[r2SCAN+rVV10 with HSE06 band edges] Sb2S3 (C2/m), tin substitutional on antimony, Wyckoff position 4i (0.25, 0, 0.68), at the chemical potential limit that most favours the defect (remark: further charges may be stable): defect formation energy at the valence band maximum (q = +1) = 0.34 eV, defect formation energy at the valence band maximum (q = 0) = 0.91 eV, defect formation energy at the valence band maximum (q = -1) = 1.36 eV
[r2SCAN with HSE06 band edges] ordered Ga0.25Al0.75N (P-43m), missing nitrogen atom: 300 K emission peak width (FWHM) for capture of a CBM electron by the +2 charge state = 0.61 eV
[r2SCAN] Yb(NH2)2 (I41/amd): D(EF) with spin-orbit interaction = 0.63 per eV per atom
[r2SCAN] BaSrGaSi (Amm2): wavelength at the reflectance minimum = 460 nm, reflectance at the dip minimum = 38 %
[r2SCAN+rVV10] As2O3 (P321), (20-21)-oriented surface: surface energy σ = 0.10 J/m2
[r2SCAN] Sc3TlB (Pm-3m): temperature coefficient of resistance (TCR) at 300 K = 0.40 % per K, 77 K resistivity = 12 μΩ-cm, 8 nm wire resistivity at 300 K along the best of three axes = 110 μΩ-cm, current-weighted carrier mean free path ℓ (300 K) = 3.0 nm, Drude relaxation time at 300 K = 7.3 fs, electronic contribution to the thermal conductivity at 300 K (Wiedemann–Franz law) = 9.1 W m-1 K-1
[PBEsol] TlInS2-II (R-3m): density ρ = 6.79 g/cm³
[r2SCAN+U] VO2 (C2/c), T/K = 300: frequency at which the normalised accumulated lattice thermal conductivity reaches 50% = 96 1/cm, frequency at which the normalised accumulated lattice thermal conductivity reaches 90% = 242 1/cm
[r2SCAN+U shifted to the HSE06 gap] V2SbO6 (P42nm): theoretical offset of the absorption onset above the band gap = 0.22 eV, direct absorption edge (α = 10 μm⁻¹) = 1.83 eV, α_direct at λ = 589 nm = 5.1 per μm, ideal solar cell efficiency η (thickness L = 0.5 μm, direct absorption) = 22.0 %
[r2SCAN+rVV10] amorphous 66.7HfO2-24.7Al2O3-8.7Ta2O5 (mol%) (remark: a learned potential made the glass): density ρ = 7.52 g/cm³
[HSE06] wurtzite GaN (P63mc), P on N's site next to a vacancy of Ga (remark: P_N–v_Ga(0) can rearrange into a lower defect; P_N–v_Ga can rearrange into a lower defect): total magnetisation (charge state 0) = 1 μB
[r2SCAN+rVV10] rhombohedral RbYS2(10-14) on cubic ScNiSb(110): work of separation (WoS) = 0.72 J/m2, minimum distance across the interface d_min = 2.42 angstrom, interfacial dipole shift = -1.30 eV
[r2SCAN+rVV10] Sc6SnBi2Te3 (C2/m): Im ε_inter at ħω = 3 eV = 11, Im ε_inter at ħω = 5 eV = 8.4
[r2SCAN] BaSrAgAu (Amm2): D(EF) with spin-orbit interaction = 0.65 per eV per atom
[r2SCAN] FeNi2ZnC (P4/mmm): formation enthalpy = 0.00 eV atom⁻¹
[r2SCAN+rVV10] amorphous 67.1SiO2-15.5Al2O3-8.7B2O3-8.7TiO2 (mol%) (remark: a learned potential made the glass): Cahill-Watson-Pohl minimum thermal conductivity at T = 300 K = 1.1 W m-1 K-1, κ_min (Cahill-Pohl, high-T limit) = 1.2 W m-1 K-1, longitudinal sound velocity = 5.90 km s⁻¹, transverse speed of sound = 3.43 km s⁻¹